Calculations on monoclinic PaMn₂Rb₃O₈ (C2, monoclinic) with r²SCAN+U yield a field gradient Vzz (Mn) of 4.32 ×10²¹ V/m², a field gradient's asymmetry (Mn) of 0.70, a quadrupole coupling size (Mn) of 34.5 MHz and a highest NQR line (Mn) of 9.59 MHz.

Calculations on cubic BiPtSb (P2₁3, cubic) with r2SCAN yield an absorption of a small sphere in water (400 to 700 nm) of 9.3 μm²/μm³ and an absorption of a small sphere in water (700 to 1350 nm) of 2.7 μm²/μm³.

With r2SCAN, we obtain for a (1 1 0)-oriented surface of monoclinic MoNaSbO₅ (P2₁/c, monoclinic) (O termination above O, O, Mo and MoSbO, from the bulk band edges) a surface electron affinity of 4.32 eV.

With r2SCAN, we obtain for Mg3Cu2Zn (P4/mmm) an interband ε2 (0.5 eV) of 33, an interband ε2 (0.75 eV) of 32, an interband ε2 (1 eV) of 22, an interband ε2 (1.25 eV) of 34, an interband ε2 (1.5 eV) of 48 and an interband ε2 (2 eV) of 13.

Calculations on monoclinic Bi₃Ni₂Te (C2/m, monoclinic) with r2SCAN yield a field gradient Vzz (Te) of 23.6 ×10²¹ V/m² and a field gradient's asymmetry (Te) of 0.35.

As measured, Nb2O5 (phase not stated) has an electron mass of 3 m_e (density-of-states). Calculations on N-Nb₂O₅ (C2/m, monoclinic) with HSE06 yield a mean electron effective mass of 0.66 electron masses.

With r2SCAN, we obtain for tetragonal Al₃Sc (I4/mmm, tetragonal) an interband ε2 (3 eV) of 18 and an interband ε2 (5 eV) of 10.

Calculations on a configurationally random alloy of SnₓS₁₋ₓO₂ (x = 0.881) (P4₂/mnm, tetragonal) with HSE06 yield a calculated band gap with spin-orbit coupling of 2.28 eV.

With r²SCAN+U, we obtain for monoclinic WCrMg₂O₆ (P2₁/c, monoclinic) a gap slope with pressure of 4.1 meV/GPa, a calculated gap slope with log volume of -0.80 eV, a calculated least direct gap slope with log volume of 0.03 eV, a log moment slope with log volume of 0.14 and a hydrostatic bulk modulus of 196 GPa.

With r2SCAN, we obtain for orthorhombic SnAuCa₄N₂ (Amm2, orthorhombic) a wavelength (dip in reflectance) of 630 nm and a reflectance (dip in reflectance) of 29 %.

Calculations on hexagonal Hf₃GaN₂ (P6₃/mmc, hexagonal) with r2SCAN (remark: without LO-TO splitting) yield a highest zone-center phonon frequency of 525 cm⁻¹.

Calculations on tetragonal Ru₃MnV₄ (P4/mmm, tetragonal) with r2SCAN yield a net magnetic moment of 0.23 μB per atom.

With r2SCAN, we obtain for tetragonal InPd₂BaGe (P4/nmm, tetragonal) a bulk modulus of 76 GPa.

With r²SCAN+rVV10, we obtain for K2CaUSe4 (P2/m) a volume of 29.4 Å³ per atom.

Calculations on monoclinic BiLaNa₂S₄ (P2/m, monoclinic) (uniaxially strained by +1.5% along [100]) with PBEsol yield a static dielectric constant of 27.8.

With r2SCAN, we obtain for rhombohedral ScAsO₃ (R3m, rhombohedral) an elastic constant (C11) of 189 GPa, an elastic constant (C12) of 108 GPa, an elastic constant (C13) of 56.7 GPa, an elastic constant (C33) of 96.3 GPa, an elastic constant (C44) of 23.6 GPa and an elastic constant (C14) of 2.2 GPa.